Crystal  Space group  Theory  g(EF) [per eV per atom]
CHfMgZr2  P4/mmm  r²SCAN  0.45